DFT results

| compound | symmetry | functional | result |
|---|---|---|---|
| TiMo3N4 | P-3m1 | MACE-MPA-0 (machine-learned potential) | unit cell volume 79.55 Å³; number of formula units Z 1 |
| lithium aluminum telluride | P-3m1, No. 164 | GGA-PBEsol | unit cell volume 94.00 Å³; number of atoms in the cell 4 |
| HgCd3Zn3Se7 | R3m, No. 160 | GGA-PBEsol | unit cell volume (hexagonal axes) 1076 Å³; number of formula units Z 3 |
| AlSi8As | R3m, No. 160 | r²SCAN | unit cell volume (hexagonal axes, Z = 3) 622.8 Å³ |
| theta-copper dialuminide | I4/mcm, No. 140 | r²SCAN | unit cell volume 172.2 Å³; number of atoms in the cell 12 |
| ordered Cd0.5Zn0.5Te0.5S0.5 | P3m1, No. 156 | HSE | unit cell volume 108.9 Å³; number of atoms in the cell 4; volume per atom 27.23 Å³ |
| Pd8Al | I4/mmm, No. 139 | MEAM (force field) | unit cell volume 258.0 Å³; number of atoms in the cell 18 |
| In2GaAl3P6 | P31m, No. 157 | PET-MAD-S 1.6 (machine-learned potential) | unit cell volume (12 atoms) 265.2 Å³ |